| crystal | space group | system | theory | remark | calculated optical gap [eV] | experiment |
|---|---|---|---|---|---|---|
| 1T-PtS2 | P-3m1 | on the r2SCAN+rVV10 structure | r2SCAN+rVV10 with independent particles and HSE06's gap, where absorption reaches 1 per μm | by direct transitions alone, 0.40 eV above the indirect gap | 1.62 | band gap = 0.95 eV |